Calculated properties

Q: What does HSE06 give for K2SeI2Br4 in I4/m, tetragonal?
A: The computed least direct gap is 2.44 eV, the computed band gap with spin-orbit coupling is 2.07 eV and the computed least direct gap with spin-orbit coupling is 2.25 eV.

Q: What does r2SCAN give for Zr2TaTe6 in C2/m, monoclinic?
A: The density is 6.71 g/cm³, the energy above competing phases is 29 meV/atom, the cohesive energy is 4.48 eV/atom and the states at Fermi level is 0.40 per eV per atom.

Task: estimate the r²SCAN with HSE06 band edges result for Co_Ti in rutile TiO2.
Answer: transition level above valence band (+1/0) 0.56 eV, transition level below conduction band (+1/0) 2.83 eV, transition level above valence band (0/-1) 0.97 eV, transition level below conduction band (0/-1) 2.41 eV, transition level above valence band (-1/-2) 1.86 eV and transition level below conduction band (-1/-2) 1.53 eV

Task: estimate the r2SCAN result for Cu2Ag3Zn4 in C2/m, monoclinic.
Answer: bulk modulus 114 GPa

Q: What does HSE06 give for CaMnO2Br in C2/m, monoclinic?
A: The computed band gap is 2.82 eV.

Q: What does r²SCAN+SOC give for YbCd2Sb2 in P-3m1 (remark: The undoped crystal's own electrons and holes change the coefficient by 10 μV/K or more up to 10²¹ per cm³ at 300 K, up to 10²¹ at 600 K and up to 10²¹ at 900 K, and the second set's often at heavier doping and lower temperature too. Those values, of which some even have their sign reversed, hang on the overlap, and on giving electrons and holes the same relaxation time. r2SCAN can close a real gap)?
A: The undoped conductivity over relaxation time (a, 300 K) is 65 ×10¹⁸ per Ω m s, the undoped conductivity over relaxation time (a, 600 K) is 110 ×10¹⁸ per Ω m s, the undoped conductivity over relaxation time (a, 900 K) is 150 ×10¹⁸ per Ω m s, the undoped conductivity over relaxation time (c, 300 K) is 18 ×10¹⁸ per Ω m s, the undoped conductivity over relaxation time (c, 600 K) is 25 ×10¹⁸ per Ω m s and the undoped conductivity over relaxation time (c, 900 K) is 34 ×10¹⁸ per Ω m s.

Task: estimate the HSE06 result for LiFePb2O6 in C2/c, monoclinic (remark: not the ground state).
Answer: computed band gap 1.63 eV

Task: estimate the r²SCAN+rVV10 result for CuMnTe4 in P21/c, monoclinic.
Answer: computed band gap with spin-orbit coupling 0.00 eV

Task: estimate the r²SCAN+U result for Mg2Pd3Ti2O12 in P-1.
Answer: mean linear thermal expansion at 300 K in the full quasi-harmonic approximation by r2SCAN+U 8.2 10⁻⁶/K, share of the positive part of the expansion at 300 K that modes with a negative Grüneisen parameter cancel, by r2SCAN+U 0.00 %, lowest thermal expansion in any direction at 300 K by r2SCAN+U 3.6 10⁻⁶/K and highest thermal expansion in any direction at 300 K by r2SCAN+U 15.3 10⁻⁶/K

Q: What does r²SCAN+SOC give for mobile electrons in CsC2N5 in C2/c, monoclinic (remark: The electrons are so heavy that they may hop rather than move in bands, which the calculation assumes)?
A: The Seebeck coefficient at 600 K (doping 1e+18 per cm³) is -760 μV/K, the Seebeck coefficient at 600 K (doping 1e+19 per cm³) is -562 μV/K, the Seebeck coefficient at 600 K (doping 1e+20 per cm³) is -364 μV/K and the Seebeck coefficient at 600 K (doping 1e+21 per cm³) is -165 μV/K.

Q: What does r2SCAN give for U2OsAl3 in P63/mmc?
A: The site moments (U) is 2.40 μB and the site moments (Os) is -0.13 μB.

Experiment gives AgSbTe2 (Fm-3m) a band gap of 0.01 eV (very narrow gap, indirect).
Q: What does sX-LDA give for AgSbTe2 in Amm2, orthorhombic?
A: The computed band gap is 0.00 eV.

Task: estimate the r2SCAN result for LiCoGa5 in P4/mmm, tetragonal.
Answer: field gradient Vzz (Li) -0.01 ×10²¹ V/m², field gradient Vzz (Co) 1.23 ×10²¹ V/m², field gradient's asymmetry (Co) 0.00, quadrupole coupling size (Co) 12.5 MHz and highest NQR line (Co) 2.69 MHz

Task: estimate the HSE06 result for Cr_Mg in ordered Mg0.75Hg0.25Se in P-43m, cubic.
Answer: transition level above valence band (+2/+1) 0.01 eV, transition level below conduction band (+2/+1) 2.32 eV, transition level above valence band (+1/0) 0.82 eV and transition level below conduction band (+1/0) 1.51 eV

Task: estimate the r2SCAN result for Mn3GeC in I4/mcm.
Answer: rms displacement along one axis at 0 K (Mn) 0.040 Å, rms displacement along one axis at 0 K (Ge) 0.039 Å and rms displacement along one axis at 0 K (C) 0.054 Å

Q: What does r2SCAN give for La10Ge3Te3 in P-62m, hexagonal?
A: The electrons per atom (filled shells, Ge 4p) is 3.0, the band centre from the Fermi level (filled shells, Ge 4p) is -1.56 eV, the electrons per atom (filled shells, Te 5s) is 1.6, the band centre from the Fermi level (filled shells, Te 5s) is -12.12 eV, the electrons per atom (filled shells, Te 5p) is 4.2 and the band centre from the Fermi level (filled shells, Te 5p) is -4.04 eV.

Task: estimate the r2SCAN result for CaGaSn in P63/mmc.
Answer: computed band gap 0.00 eV

Q: What does HISS give for TiRuCoGa in F-43m, cubic (remark: doubtful)?
A: The computed band gap is 0.76 eV.

Task: estimate the r2SCAN result for amorphous Fe0.69Ni0.16B0.15 (remark: a learned potential made the glass).
Answer: density 7.63 g/cm³

Task: estimate the r²SCAN+SOC result for RhPt2Ag in R-3m, rhombohedral.
Answer: magnetic anisotropy constant 5.05 MJ/m³, magnetic anisotropy energy 1.9 meV per magnetic atom, magnetic anisotropy field 52 T, magnetic hardness parameter 10.27, bound on the energy product 12 kJ/m³ and spin magnetisation 0.25 T

Q: What does r²SCAN+rVV10 give for Cu2GeF8 in C2/m, monoclinic?
A: The nearest neighbours (Ge–F) is 1.80 Å and the nearest neighbours (Cu–F) is 1.85 Å.

Q: What does MACE-MPA-0 (machine-learned potential) give for ZrTiPd in P4/nmm (-1.6% biaxial strain in the (001) plane)?
A: The volume is 18.0 Å³ per atom.

Q: What does r2SCAN give for LiInAs in P-3m1?
A: The nearest neighbours (Li–As) is 2.63 Å and the nearest neighbours (In–As) is 2.73 Å.

Q: What does r²SCAN with HSE06 band edges give for Ga_S in Ga2S3 in Imm2, orthorhombic (site 4d at 0 0.33 0.24) (remark: further charges may be stable)?
A: The zero phonon line (hole capture at charge 0) is 1.40 eV, the relaxation energy (hole capture at charge 0) is 0.55 eV, the mean phonon energy (hole capture at charge 0) is 24 meV, the lower bound on the Huang Rhys factor (hole capture at charge 0) is 22.6, the classical barrier to nonradiative capture (hole capture at charge 0) is 0.33 eV and the emission peak if radiative (hole capture at charge 0) is 0.85 eV.